Task: estimate the r²SCAN result for hexagonal Re<sub>3</sub>N (space group P-6m2, hexagonal).
Answer: interband ε2 (0.5 eV) 13, interband ε2 (0.75 eV) 14, interband ε2 (1 eV) 19, interband ε2 (1.25 eV) 24, interband ε2 (1.5 eV) 23 and interband ε2 (2 eV) 16

Q: What does r²SCAN give for tetragonal Pd<sub>2</sub>AuZn<sub>4</sub> (space group I4/mmm, tetragonal)?
A: The interband ε2 (3 eV) is 6.4 and the interband ε2 (5 eV) is 4.8.

Q: What does r²SCAN give for Ba2RhAu (space group P21/m)?
A: The interband ε2 (3 eV) is 11 and the interband ε2 (5 eV) is 3.8.

Q: What does r2SCAN+rVV10 give for hexagonal RbTaTe<sub>3</sub> (space group P6<sub>3</sub>/mmc, hexagonal)?
A: The interband ε2 (0.5 eV) is 10, the interband ε2 (0.75 eV) is 6.1, the interband ε2 (1 eV) is 14, the interband ε2 (1.25 eV) is 20, the interband ε2 (1.5 eV) is 16 and the interband ε2 (2 eV) is 7.0.

Task: estimate the r²SCAN result for triclinic Ni<sub>4</sub>Al<sub>11</sub> (space group P-1, triclinic).
Answer: interband ε2 (0.5 eV) 106, interband ε2 (0.75 eV) 80, interband ε2 (1 eV) 63, interband ε2 (1.25 eV) 45, interband ε2 (1.5 eV) 40 and interband ε2 (2 eV) 28